DFT results

Ba2AuO3 (C2/m) | r2SCAN+rVV10 | formation energy: -2.13 eV per atom